Compound  Symmetry  Theory  Remark  Result
SrMn(CO3)2  R-3  r2SCAN+U  has imaginary modes  most imaginary phonon frequency -35 cm-1; highest phonon frequency 1548 cm-1; highest longitudinal phonon frequency at gamma 1548 cm-1
LiO2  P21/c, monoclinic  DFT-r2SCAN  has imaginary modes  most imaginary phonon frequency -28 cm-1
Sn2PdLa  Cmcm, orthorhombic  DFT-r2SCAN  has imaginary modes  most imaginary phonon frequency -14 cm-1; highest phonon frequency 210 cm-1
Zn3Sr2O5  Immm, orthorhombic  DFT-r2SCAN  has imaginary modes  most imaginary phonon frequency -49 cm-1; highest phonon frequency 648 cm-1; highest longitudinal phonon frequency at gamma 648 cm-1
AuIrS2O8  C2/m, monoclinic  DFT-r2SCAN  has imaginary modes  most imaginary phonon frequency -114 cm-1; highest phonon frequency 1244 cm-1
Ge2OF4  Cc, monoclinic  r2SCAN+rVV10  has imaginary modes  most imaginary phonon frequency -18 cm-1; highest phonon frequency 969 cm-1; highest longitudinal phonon frequency at gamma 969 cm-1
TaBaO2N  P4/mmm, tetragonal  DFT-r2SCAN  has imaginary modes  most imaginary phonon frequency -311 cm-1; highest phonon frequency 884 cm-1; highest longitudinal phonon frequency at gamma 740 cm-1